{"formula": "Ca1 O4 Sc2", "sg": "No. 62", "xc": "r2SCAN", "conventional cell volume [Å³]": 331.5, "number of atoms in the cell": 28, "volume per atom [Å³]": 11.84}